Computed values

| Formula | Space group | Functional | Result |
|---|---|---|---|
| CuAsF₆ | P3̄1c | r2SCAN shifted to the HSE06 gap | real part of the refractive index at 589 nm with the electric field perpendicular to c 1.98; refractive index n in the crystallographic c direction at λ = 589 nm 2.31 |
| VAlGa₂O₆ | C2/c | r2SCAN+U shifted to the HSE06 gap | refractive index at 589 nm for light polarized at 31° to a 1.86; refractive index at 23° from [001] at a wavelength of 589 nm 1.92; refractive index at 589 nm for light polarized along b 1.94 |
| WTiPbO₆ | P3̄1c | r2SCAN shifted to the HSE06 gap | real part of the refractive index at 589 nm with the electric field perpendicular to c 2.40; refractive index n in the crystallographic c direction at λ = 589 nm 2.37 |
| SnSr₂S₄ | P2₁/c | r2SCAN+rVV10 shifted to the HSE06 gap | refractive index at 589 nm for light polarized along b 2.36; refractive index at 589 nm for light polarized at 16° to a 2.36; refractive index at 37° from [001] at a wavelength of 589 nm 2.42 |
| ordered Mg₀.₅Zn₀.₅Te | P3m1 | r2SCAN+rVV10 shifted to the HSE06 gap | real part of the refractive index at 589 nm with the electric field perpendicular to c 2.72; refractive index n in the crystallographic c direction at λ = 589 nm 2.68 |
| YFeSbO6 | P312 | r2SCAN+U shifted to the HSE06 gap | real part of the refractive index at 589 nm with the electric field perpendicular to c 2.93; refractive index n in the crystallographic c direction at λ = 589 nm 2.46 |
| WTlNaF₆ | P3̄1c | r2SCAN+U shifted to the HSE06 gap | real part of the refractive index at 589 nm with the electric field perpendicular to c 1.60; refractive index n in the crystallographic c direction at λ = 589 nm 1.61 |
| YZrIrO6 | P-31c | r2SCAN shifted to the HSE06 gap | real part of the refractive index at 589 nm with the electric field perpendicular to c 1.27; refractive index n in the crystallographic c direction at λ = 589 nm 2.85 |
| Li3PdF6 | R-3 | r2SCAN shifted to the HSE06 gap | real part of the refractive index at 589 nm with the electric field perpendicular to c 1.88; refractive index n in the crystallographic c direction at λ = 589 nm 1.75 |
| TiRh₃Na₃S₈ | R3̄m | r2SCAN shifted to the HSE06 gap | real part of the refractive index at 589 nm with the electric field perpendicular to c 4.60; refractive index n in the crystallographic c direction at λ = 589 nm 2.81 |
| MnMg₂SbO₆ | P1 | r2SCAN+U shifted to the HSE06 gap | refractive index at 589 nm for light polarized at 61° to a 1.90; refractive index at 21° from [001] at a wavelength of 589 nm 2.05; refractive index at 589 nm for light polarized at 35° to a 2.08 |
| C₁₈H₁₀Br₂N₂O₄ | P2₁/c | r2SCAN+rVV10 shifted to the HSE06 gap | refractive index at 589 nm for light polarized along b 1.99; refractive index at 589 nm for light polarized at 30° to a 2.23; refractive index at 53° from [001] at a wavelength of 589 nm 2.55 |
| MnGdRbO₃ | Cmcm | r2SCAN+U shifted to the HSE06 gap | index of refraction for a-polarized light (589 nm) 1.94; refractive index at 589 nm for light polarized along b 1.83; refractive index n in the crystallographic c direction at λ = 589 nm 1.93 |
| PuMn₂RbCl₈ | R32 | r2SCAN+U+rVV10 shifted to the HSE06 gap | real part of the refractive index at 589 nm with the electric field perpendicular to c 1.69; refractive index n in the crystallographic c direction at λ = 589 nm 1.72 |
| glaserite-type V₂HoK₃O₈ | - | r2SCAN shifted to the HSE06 gap | real part of the refractive index at 589 nm with the electric field perpendicular to c 1.84; refractive index n in the crystallographic c direction at λ = 589 nm 1.91 |
| Cu3(OH)2F4 | P21/c | r2SCAN shifted to the HSE06 gap | refractive index at 589 nm for light polarized along b 1.64; refractive index (589 nm, nearly ⊥ bc plane) 1.68; refractive index at 4° from [001] at a wavelength of 589 nm 1.71 |
| (HNO3)(XeF2) | Pnma | r2SCAN+rVV10 shifted to the HSE06 gap | index of refraction for a-polarized light (589 nm) 1.82; refractive index at 589 nm for light polarized along b 1.44; refractive index n in the crystallographic c direction at λ = 589 nm 1.80 |
| FeMgCl₅ | C2/c | r2SCAN+U+rVV10 shifted to the HSE06 gap | refractive index at 589 nm for light polarized at 29° to a 1.87; refractive index at 589 nm for light polarized along b 1.89; refractive index at 58° from [001] at a wavelength of 589 nm 1.92 |
| CsWCl6 | R-3 | r2SCAN+U+rVV10 shifted to the HSE06 gap | real part of the refractive index at 589 nm with the electric field perpendicular to c 2.37; refractive index n in the crystallographic c direction at λ = 589 nm 2.48 |
| RbNa2Au3As2 | R-3m | r2SCAN shifted to the HSE06 gap + SOC | real part of the refractive index at 589 nm with the electric field perpendicular to c 3.04; refractive index n in the crystallographic c direction at λ = 589 nm 4.37 |
| Sb₂P₅O₁₆ | Pc | r2SCAN shifted to the HSE06 gap | refractive index at 47° from [001] at a wavelength of 589 nm 1.68; refractive index at 589 nm for light polarized at 26° to a 1.80; refractive index at 589 nm for light polarized along b 2.04 |
| ZrSrTl₂Se₄ | P2/m | r2SCAN+rVV10 shifted to the HSE06 gap | refractive index (589 nm, nearly ⊥ bc plane) 3.22; refractive index at 589 nm for light polarized along b 3.39; refractive index at 9° from [001] at a wavelength of 589 nm 4.31 |
| NaLi2SbCl8 | P-1 | r2SCAN+rVV10 shifted to the HSE06 gap | RI at 589 nm (vibration direction 24° from b) 1.76; refractive index at 23° from [001] at a wavelength of 589 nm 1.91; refractive index at 589 nm for light polarized at 28° to a 2.02 |
| RuCa₃NaO₆ | R3̄c | r2SCAN shifted to the HSE06 gap | real part of the refractive index at 589 nm with the electric field perpendicular to c 2.31; refractive index n in the crystallographic c direction at λ = 589 nm 2.25 |
| SnNaKS₂ | C2/m | r2SCAN+rVV10 shifted to the HSE06 gap | RI (589 nm, ⊥ bc plane) 2.27; refractive index at 589 nm for light polarized along b 2.41; refractive index n in the crystallographic c direction at λ = 589 nm 2.49 |
| YHoGeI₂ | P3m1 | r2SCAN+rVV10 shifted to the HSE06 gap | real part of the refractive index at 589 nm with the electric field perpendicular to c 2.65; refractive index n in the crystallographic c direction at λ = 589 nm 3.23 |
| FeLi₂O₃ | C2/m | r2SCAN+U shifted to the HSE06 gap | refractive index at 26° from [001] at a wavelength of 589 nm 2.13; refractive index at 589 nm for light polarized at 49° to a 2.69; refractive index at 589 nm for light polarized along b 2.90 |
| YSeS | Immm | r2SCAN shifted to the HSE06 gap | index of refraction for a-polarized light (589 nm) 2.70; refractive index at 589 nm for light polarized along b 3.15; refractive index n in the crystallographic c direction at λ = 589 nm 2.62 |
| AlNb3(PO4)6 | R3 | r2SCAN shifted to the HSE06 gap | real part of the refractive index at 589 nm with the electric field perpendicular to c 1.82; refractive index n in the crystallographic c direction at λ = 589 nm 1.80 |
| Pu₃CrK₄S₈ | R3̄m | r2SCAN+rVV10 shifted to the HSE06 gap | real part of the refractive index at 589 nm with the electric field perpendicular to c 2.80; refractive index n in the crystallographic c direction at λ = 589 nm 2.24 |
| Ca3Cd4ZnO8 | C2/m | r2SCAN shifted to the HSE06 gap | refractive index at 589 nm for light polarized at 14° to a 2.13; refractive index at 589 nm for light polarized along b 2.13; refractive index at 21° from [001] at a wavelength of 589 nm 2.14 |
| FrRu(SO4)2 | C2/m | r2SCAN shifted to the HSE06 gap | refractive index at 589 nm for light polarized at 20° to a 1.72; refractive index at 14° from [001] at a wavelength of 589 nm 1.77; refractive index at 589 nm for light polarized along b 1.88 |